Simulation summary

At the PBE+D3(BJ) level, CaGa2As2 (space group R-3m) shows a unit cell volume (hexagonal axes) of 345.4 Å³ and a number of formula units Z of 3.
At the r²SCAN+rVV10 level, Mg2TiO3(TeO3) (space group No. 147) shows a conventional cell volume of 742.2 Å³ and a number of atoms in the cell of 60.
At the r²SCAN+D3 level, hcp Re shows a unit cell volume of 29.14 Å³ and a number of atoms in the cell of 2.
According to PBE, wurtzite ZnTe has a cell volume (4 atoms) of 118.3 Å³.
At the HSE06 level, NbAuAl2 (space group No. 123) shows a cell volume V (4 atoms) of 65.25 Å³.
According to PBE+D3(BJ), TiSnSi2S8 (space group No. 111) has a unit cell volume of 265.2 Å³, a number of formula units Z of 1 and a volume per atom of 22.10 Å³.
At the MACE-MPA-0 (machine-learned potential) level, ordered Cs0.5Rb0.5Cl4 (space group No. 7) shows a volume of the unit cell (20 atoms) of 701.7 Å³.
According to r2SCAN, AgZr2Sn (space group I4/mmm) has a cell volume V (8 atoms) of 167.0 Å³.